First-principles data

rhombohedral HfZnPN in No. 166, p-type transport by HSE06 + SOC => highest power factor over relaxation time (300 K) 7.2 ×10¹⁰ W/(m K² s), highest power factor over relaxation time (600 K) 20 ×10¹⁰ W/(m K² s), highest power factor over relaxation time (900 K) 31 ×10¹⁰ W/(m K² s)
trigonal FeTiRuO6 in No. 163 by HSE06 hybrid DFT => calculated least direct gap 2.36 eV